Calculated properties

Task: estimate the r2SCAN result for Y2InGa [P4/mmm].
Answer: shear modulus 29.6 GPa, modulus of elasticity 77.1 GPa, ν 0.30, ρ 6.14 g/cm³, bulk modulus 64.8 GPa and A^U 3.0

Q: What does r2SCAN give for caesium monofluorophosphate (Cs₂PO₃F) [Pnma, #62]?
A: The shear modulus is 10.7 GPa, the modulus of elasticity is 28.4 GPa, the ν is 0.32, the ρ is 4.12 g/cm³, the bulk modulus is 26.2 GPa and the A^U is 0.24.